Calculated properties

SrSnSe2 (space group Pmc21) by r²SCAN -> CBM effective mass 0.17 m_e
VSbO5 (space group C2/c) by r²SCAN -> CBM effective mass 1.33 m_e
RbY2AgS4 (space group Cmcm) by r2SCAN+rVV10 -> CBM effective mass 0.83 m_e
V2CoRhGe2 (space group Pm) by r²SCAN -> CBM effective mass 0.48 m_e
Tl2BaCd2Se4 (space group C2/m) by vdW-DF-cx -> CBM effective mass 0.24 m_e
pyrochlore Tm2Ru2O7 by r²SCAN -> CBM effective mass 1.30 m_e
C8H14O10 (space group P21/c) by r2SCAN+rVV10 -> CBM effective mass 10.00 m_e
CuMoTeO6 (space group P21212) by r2SCAN+rVV10 -> CBM effective mass 5.60 m_e